Task: estimate the r2SCAN meta-GGA result for AgCa4Sn3 (No. 123).
Answer: plasma frequency 4.32 eV, rms Fermi velocity 7.78 ×10⁵ m/s, resistivity times mean free path 22.4 ×10⁻¹⁶ Ω m², lowest plasma frequency 4.31 eV, highest plasma frequency 4.32 eV and resistivity times mean free path along best axis 22.4 ×10⁻¹⁶ Ω m²